Computed values

TiTa$_5$C$_6$ (#12)
functional: DFT-r2SCAN
cell volume (Z = 2): 263.0 Å³

ZnHf$_4$Se$_8$ (#156)
functional: r2SCAN+rVV10
cell volume: 310.7 Å³
number of formula units Z: 1

WSeTe (P-3m1)
functional: PET-OMat-S+D3(BJ) (machine-learned potential)
cell volume (Z = 4): 265.9 Å³
volume per atom: 22.15 Å³

NiMnIO$_6$ (#15)
functional: r2SCAN+U
cell volume (36 atoms): 385.9 Å³

MoNiP (#189)
functional: DFT-r2SCAN
cell volume: 109.2 Å³
number of formula units Z: 3

Fe2Ta2TeSe5 (Pm)
functional: HSE06+D3(BJ)
remark: not the ground state
cell volume: 214.9 Å³
number of atoms in the cell: 10
volume per atom: 21.49 Å³

rutile MnF2 (P42/mnm)
functional: DFT-r2SCAN
cell volume: 78.06 Å³
number of formula units Z: 2
volume per atom: 13.01 Å³

Zr$_2$AlC (#12)
functional: DFT-r2SCAN
cell volume (24 atoms): 418.6 Å³

RbPN$_2$ (#122)
functional: r2SCAN+rVV10
cell volume (Z = 4): 207.8 Å³
volume per atom: 12.99 Å³

Sr$_3$CaMg$_8$ (#156)
functional: PET-MAD-S 1.6 (machine-learned potential)
cell volume: 375.2 Å³
number of formula units Z: 1

CsHgAs$_3$O$_6$ (#146)
functional: MACE-MPA-0 (machine-learned potential)
cell volume (hexagonal axes): 710.1 Å³
number of atoms in the cell: 33
volume per atom: 21.52 Å³

Sc2AlN3 (P-3m1)
functional: PBE+rVV10L
cell volume (6 atoms): 62.64 Å³